Calculated properties

[r2SCAN] CeTh5S6 (space group C2/m, No. 12): E_hull = 3 meV per atom, cohesive energy Ec = 6.37 eV atom⁻¹, N(EF) = 0.63 per eV per atom, γ_band = 17.9 mJ/(mol K²), ρ = 8.78 g/cm³, ΔHf (incl. SOC) = -2.077 eV atom⁻¹
[r2SCAN] stannite Cu2FeSnS4: molar heat capacity at constant volume at 50 K = 55.2 J/(mol K), molar heat capacity at constant volume at 100 K = 109.6 J/(mol K), molar heat capacity at constant volume at 200 K = 164.0 J/(mol K), molar heat capacity at constant volume at 298 K = 181.6 J/(mol K), molar heat capacity at constant volume at 600 K = 195.2 J/(mol K), molar heat capacity at constant volume at 1000 K = 197.6 J/(mol K)
[r2SCAN] MgRu2Si2 (space group P4/mbm): E_hull = 32 meV per atom, cohesive energy Ec = 5.27 eV atom⁻¹, N(EF) = 0.33 per eV per atom, γ_band = 3.85 mJ/(mol K²), ρ = 6.82 g/cm³
[PBEsol+DMFT] Mn4Pd5 (space group I4/mmm, No. 139), in the unit cell of Mn4Co5: Sommerfeld parameter γ = 49.446 mJ/(mol K²)